DFT results

According to DFT-HSE06, PbGeS2O8 in R-3m has a volume of the conventional unit cell (hexagonal axes, 36 atoms) of 454.4 Å³.

According to DFT-r2SCAN, cubic LiRhBi in No. 216 has a volume of the conventional unit cell (Z = 4) of 240.8 Å³ and a volume per atom of 20.07 Å³.

At the PET-MAD-S 1.6 (machine-learned potential) level, Ge2Sb2S2Te3 in Cm shows a volume of the conventional unit cell of 542.3 Å³ and a number of atoms in the cell of 18.

At the DFT-r2SCAN level, orthorhombic TaNbWC3 in No. 42 shows a volume of the conventional unit cell (24 atoms) of 261.7 Å³.

At the mBEEF level, tetragonal Ti2FePt in No. 123 shows a volume of the conventional unit cell (4 atoms) of 55.35 Å³ and a volume per atom of 13.84 Å³.

According to DFT-PBEsol, rhombohedral GaAl4Sb5 in No. 160 has a volume of the conventional unit cell (hexagonal axes) of 868.8 Å³ and a number of formula units Z of 3.

At the r²SCAN+rVV10 level, SrIn4Se7 in Pmn21 shows a volume of the conventional unit cell of 728.9 Å³, a number of formula units Z of 2 and a volume per atom of 30.37 Å³.

At the PET-OMat-S (machine-learned potential) level, trigonal GeSiCSn in No. 156 shows a volume of the conventional unit cell (Z = 1) of 75.94 Å³.